Simulation summary

Compound  Space group  Theory  Eu spin moment [μB]
EuMg2Sb2  P-3m1  DFT (LDA)  6.81
BaEu2O5Zn  Pnma  DFT (LDA)  5.97